Computed values

ZnHg2S3 [Cmc21], V_{S}, Wyckoff position 8b at (0.16, 0.18, 0.39)
functional: HSE06
transition level above valence band (+2/0): 0.98 eV
transition level below conduction band (+2/0): 0.28 eV

Nb2Ca4O9 [P21/c], Cl_{O}, at (0.17, 0.17, 0.55) on a 4e lattice site
functional: r2SCAN with HSE06 band edges
remark: further charges may be stable
transition level above valence band (+1/0): 4.29 eV

ordered AgIn0.5Ga0.5Se2 [I-4], V_{Se}
functional: HSE06
transition level above valence band (+2/0): 0.53 eV
transition level below conduction band (+2/0): 0.65 eV

CdAg2SiTe4 [I-42m], Te_{Si}
functional: HSE06
transition level above valence band (+1/0): 0.15 eV
transition level below conduction band (+1/0): 0.96 eV
transition level above valence band (0/-1): 1.11 eV
transition level below conduction band (0/-1): 0.00 eV

wurtz-stannite CdCu2SiSe4, Cu_{Si}
functional: HSE06
remark: further charges may be stable
transition level above valence band (0/-1): 0.38 eV
transition level below conduction band (0/-1): 1.19 eV
transition level above valence band (-1/-2): 0.95 eV
transition level below conduction band (-1/-2): 0.62 eV

zinkosite (ZnSO4), V_{O}, 8d site (0.12, 0.07, 0.33)
functional: DD-RSH-CAM
remark: further charges may be stable; By its imaginary polar vibration the perfect crystal would distort at 0 K, and these numbers are for the undistorted form
transition level above valence band (+2/0): 3.99 eV
transition level below conduction band (+2/0): 4.90 eV

monoclinic ZrO2 [P21/c], La on Zr's site
functional: HSE06
remark: the host may rearrange around La_Zr(+1)
transition level above valence band (+1/0): 0.36 eV
transition level below conduction band (+1/0): 4.85 eV

Zr3La4O12 [P1], N_{O}, on the 1a site, fractional coordinates 0.66, 0.49, 0.18
functional: r2SCAN with HSE06 band edges
transition level above valence band (+3/+2): 1.20 eV
transition level below conduction band (+3/+2): 4.28 eV

MgNa2Si5O12 pyroxene, Na_{Mg}
functional: HSE06
transition level above valence band (0/-1): 1.06 eV
transition level below conduction band (0/-1): 5.94 eV

ZnBeSi2N4 [I-4], Si on Be's site
functional: r2SCAN with HSE06 band edges
remark: further charges may be stable
transition level above valence band (+2/0): 4.33 eV
transition level below conduction band (+2/0): 0.46 eV

parawollastonite (CaSiO3), P_{Si}, at (0.23, 0.16, 0.91) on a 4e lattice site
functional: r2SCAN with HSE06 band edges
transition level above valence band (+1/-1): 5.16 eV
transition level below conduction band (+1/-1): 1.55 eV

Zn3O9S2 [P21/m], V_{O}, at (0.98, 0.25, 0.51) on a 2e lattice site
functional: DD-RSH-CAM
remark: further charges may be stable
transition level above valence band (+2/0): 3.81 eV
transition level below conduction band (+2/0): 4.54 eV